Calculated properties

With hybrid DFT (HSE06), we obtain for lautite (AsCuS) a unit-cell volume of 236.2 Å³ and a number of formula units Z of 4. Calculations on BaBr3Cs (space group Cmcm) with DFT (r2SCAN) yield a unit-cell volume (Z = 4) of 846.4 Å³. Calculations on cesium silver antimony chloride double perovskite with r²SCAN+rVV10 yield a unit-cell volume (40 atoms) of 1196 Å³. With DFT (r2SCAN), we obtain for Mn2GeO6 (space group P42/mnm) a unit-cell volume of 166.3 Å³, a number of formula units Z of 2 and a volume per atom of 9.240 Å³. With revPBE, we obtain for In3Lu (space group Pm-3m) a unit-cell volume (Z = 1) of 100.9 Å³. Calculations on GaI2La2 (space group R-3m) with r²SCAN+D3 yield a unit-cell volume (hexagonal axes, 15 atoms) of 555.5 Å³. With PET-MAD-S 1.6 (machine-learned potential), we obtain for boron nitride (BN) (space group F-43m) a unit-cell volume of 46.85 Å³ and a number of formula units Z of 4. Calculations on V5Mo4Au (space group P4/mmm) with DFT (r2SCAN) yield a unit-cell volume of 146.3 Å³ and a number of formula units Z of 1. Calculations on BBe2CuS4 (space group Pmn2_1) with DFT-PBE yield a unit-cell volume of 230.9 Å³, a number of atoms in the cell of 16 and a volume per atom of 14.43 Å³. Calculations on cubic double perovskite CoO6Pb2Te with DFT-PBE (remark: not the ground state) yield a unit-cell volume of 524.5 Å³, a number of atoms in the cell of 40 and a volume per atom of 13.11 Å³. With DFT (r2SCAN), we obtain for Ge3NiSc4 (space group Pmm2) a unit-cell volume of 148.6 Å³ and a number of formula units Z of 1. With r²SCAN+D3(BJ), we obtain for AlAs2Ga (space group P-4m2) a unit-cell volume of 180.9 Å³ and a number of formula units Z of 2. With vdW-DF2, we obtain for brunogeierite (iron orthogermanate) a unit-cell volume of 641.8 Å³ and a number of atoms in the cell of 56. With DFT (r2SCAN), we obtain for Fe2CrVO6 (space group R-3) a unit-cell volume (hexagonal axes, Z = 6) of 594.0 Å³. Calculations on KMn2F6 (space group Imma) with PBE+U yield a unit-cell volume of 605.9 Å³, a number of formula units Z of 4 and a volume per atom of 16.83 Å³. With r²SCAN+D3(BJ), we obtain for hafnium trisulfide (HfS3) (space group P2_1/m) a unit-cell volume of 163.1 Å³ and a number of atoms in the cell of 8. Calculations on AlCuRu2 (space group Pmm2) with DFT-PBE yield a unit-cell volume of 54.32 Å³ and a number of atoms in the cell of 4. Calculations on Mg5S4Te (space group I-4m2) with r²SCAN+D3(BJ)-ATM yield a unit-cell volume of 486.0 Å³ and a number of atoms in the cell of 20. Calculations on As2F2HfO6 (space group P-3m1) with HSE06+D3 yield a unit-cell volume (11 atoms) of 168.1 Å³ and a volume per atom of 15.28 Å³. Calculations on CuIr3 (space group Pmmm) with r²SCAN+SOC yield a unit-cell volume of 54.60 Å³ and a number of formula units Z of 1. With PET-OMat-S (machine-learned potential), we obtain for wolframite-type iron(II) molybdate (space group P2/c) a unit-cell volume (12 atoms) of 138.7 Å³. With DFT (r2SCAN), we obtain for O6Rb2UZr (space group P4/mmm) a unit-cell volume (10 atoms) of 152.6 Å³. With r²SCAN+D4, we obtain for La3C12As2 (space group P-3m1) a unit-cell volume (Z = 1) of 243.4 Å³ and a volume per atom of 14.32 Å³. Calculations on Be2CdZnTe4 (space group Cm) with DFT (r2SCAN) yield a unit-cell volume of 430.3 Å³, a number of atoms in the cell of 16 and a volume per atom of 26.90 Å³. With DFT-PBEsol, we obtain for Cs2O6SSeZn (space group R3m) a unit-cell volume (hexagonal axes) of 556.0 Å³ and a number of formula units Z of 3. With DFT-PBEsol, we obtain for NbAs2 (space group C2/m) a unit-cell volume of 212.4 Å³ and a number of formula units Z of 4. With DFT-PBEsol, we obtain for Ge3Pt4Si3 (space group P-6m2) a unit-cell volume of 169.1 Å³ and a number of formula units Z of 1. With PBE+D3, we obtain for Ba2NiWO6 (space group Fm-3m) a unit-cell volume (Z = 4) of 525.6 Å³. Calculations on CuLa2Pd (space group Fm-3m) with DFT (r2SCAN) yield a unit-cell volume (16 atoms) of 392.9 Å³. Calculations on BaCl5FSi (space group I4mm) with DFT-PBEsol yield a unit-cell volume (16 atoms) of 505.9 Å³. With DFT (r2SCAN), we obtain for Ga2Mg2O3 (space group P-3m1) a unit-cell volume of 746.5 Å³, a number of formula units Z of 9 and a volume per atom of 11.85 Å³. Calculations on As5Cs7In3Nb (space group P-1) with r²SCAN+rVV10 yield a unit-cell volume (Z = 2) of 1239 Å³.